TaNbCN (space group Pmm2, orthorhombic) / r²SCAN-L / unit cell volume: 44.94 Å³ / number of atoms in the cell: 4
cubic CsGeBr3 (space group Pm-3m) / DFT-r2SCAN / unit cell volume (Z = 1): 170.2 Å³
MoReS4 (space group P-6m2, hexagonal) / PBE+D3(BJ) / unit cell volume (6 atoms): 102.0 Å³
ScAlN2 (space group Cm, monoclinic) / DFT-PBEsol / unit cell volume: 237.1 Å³ / number of formula units Z: 6
Ti5Si3 (space group P6_3/mcm, hexagonal) / DFT-PBE / unit cell volume: 247.8 Å³ / number of atoms in the cell: 16
MgLaYO4 (space group I4mm) / DFT-PBEsol / unit cell volume: 176.0 Å³ / number of formula units Z: 2
RaSr(O2)2 (space group C2/m, monoclinic) / DFT-r2SCAN / unit cell volume: 203.2 Å³ / number of atoms in the cell: 12
ThO2 (space group P-62m, hexagonal) / r²SCAN+rVV10 / unit cell volume: 120.4 Å³ / number of atoms in the cell: 9
Sc6GaTe5 (space group C2/m, monoclinic) / r²SCAN+rVV10 / unit cell volume: 591.1 Å³ / number of atoms in the cell: 24
Ti3Ru (space group P4/mmm) / DFT-PBEsol / unit cell volume: 61.33 Å³ / number of atoms in the cell: 4 / volume per atom: 15.33 Å³
MgZnAl4O8 (space group F-43m, cubic) / rigid-ion Morse (force field) / unit cell volume: 523.9 Å³ / number of formula units Z: 4
Sr2BaGa (space group P4mm, tetragonal) / DFT-r2SCAN / unit cell volume (Z = 1): 177.1 Å³ / volume per atom: 44.26 Å³
La3HgO2 (space group Immm, orthorhombic) / DFT-r2SCAN / unit cell volume (Z = 2): 280.0 Å³
Cd3Al (space group P4/mmm, tetragonal) / DFT-PBE / unit cell volume (4 atoms): 85.54 Å³
In2AlRhS6 (space group R3) / r²SCANh / unit cell volume (hexagonal axes): 573.9 Å³ / number of formula units Z: 3 / volume per atom: 19.13 Å³
CsKH2I4 (space group I422, tetragonal) / DFT-r2SCAN / unit cell volume: 631.8 Å³ / number of formula units Z: 2
TaW5Ti2 (space group I4/mmm) / DFT-HSE06 / unit cell volume (16 atoms): 256.3 Å³
Rb4AuBr2Cl (space group P2/m) / PET-OMAD-S (machine-learned potential) / unit cell volume (Z = 1): 312.1 Å³ / volume per atom: 39.01 Å³
TaNbW6 (space group P4/mmm, tetragonal) / MACE-MPA-0 (machine-learned potential) / unit cell volume: 132.2 Å³ / number of formula units Z: 1 / volume per atom: 16.53 Å³
Ru4CuPt3Al8 (space group I4/mmm, tetragonal) / PET-OMat-S (machine-learned potential) / unit cell volume (32 atoms): 440.9 Å³
Ca2AgIn5 (space group Cmcm) / DFT-r2SCAN / unit cell volume: 849.6 Å³ / number of formula units Z: 4
Cd2STe (space group P4/mmm) / DFT-r2SCAN / unit cell volume: 97.56 Å³ / number of formula units Z: 1
Ta2VC3 (space group I4/mmm, tetragonal) / PET-OMat-S (machine-learned potential) / unit cell volume: 127.7 Å³ / number of formula units Z: 2 / volume per atom: 10.64 Å³
Ir6Ge (space group C2/m, monoclinic) / DFT-r2SCAN / unit cell volume (Z = 20): 2058 Å³